crystal	symmetry	theory	mass-specific isochoric heat capacity at 298 K [J g⁻¹ K⁻¹]
Mg2GaCr3S8	R-3m	r2SCAN meta-GGA	0.577
Ge2 Na4 Pb1 S6	C2	r2SCAN meta-GGA	0.472
MgO	Fm-3m	r2SCAN meta-GGA	0.907
Cs2 Ni1 P2 S6	P2₁/c	r2SCAN+rVV10	0.414
Al1 B1 O4 Sr1	Pccn	r2SCAN meta-GGA	0.598
Mg2 O4 Sn1	Pbam	r2SCAN meta-GGA	0.563
In1 P1 S2 Se2	P1	r2SCAN+rVV10	0.362
Ga2 O7 V2	C2/c	r2SCAN+U	0.572
Ba2 Ga1 In1 S5	Cmc2₁	r2SCAN+rVV10	0.337
tetragonal LaOCl	P4/nmm	r2SCAN meta-GGA	0.350
O4 V1 Zn2	C2/m	r2SCAN+U	0.552
F1 K2 O10 Sc1 Si4	I4/m	r2SCAN meta-GGA	0.734
zabuyelite (Li₂CO₃)	-	r2SCAN meta-GGA	1.24
keutschite (AgCu₂AsS₄)	-	r2SCAN meta-GGA	0.418
Cd1 Ge1 In2 N4	I-42m	r2SCAN meta-GGA	0.321
Co2 O7 P2	P2₁/c	r2SCAN+U	0.620
Pd(BF4)F	P4/n	r2SCAN meta-GGA	0.602
C2 Cd1 O6 Rb2	R-3m	r2SCAN meta-GGA	0.471
TlMnF3	Pm-3m	r2SCAN+U	0.363
ordered In₀.₅Al₀.₅N	I-42d	r2SCAN meta-GGA	0.405
As1 Na3 S3	P2₁3	r2SCAN meta-GGA	0.679
Al1 F6 Pd1 Rb1	Pnma	r2SCAN meta-GGA	0.560
PN2H	P212121	r2SCAN meta-GGA	0.775
Ga1 La2 N3	C2/c	r2SCAN meta-GGA	0.320